First-principles data

ZrPt3S8 (space group P-3m1); BEEF-vdW (remark: doubtful: it relaxed to a cell whose proportions differ from the given one's by over 8%); unit cell volume (12 atoms): 268.3 Å³; volume per atom: 22.36 Å³
CdZn2HgSe3Te (space group Cm); PET-OMAD-S (machine-learned potential); unit cell volume (16 atoms): 427.1 Å³
SrP (space group C2/m); SOGGA; unit cell volume (Z = 8): 474.6 Å³
rhombohedral InSnSe (space group R-3m, No. 166); DFT-LDA; unit cell volume (hexagonal axes, Z = 6): 552.7 Å³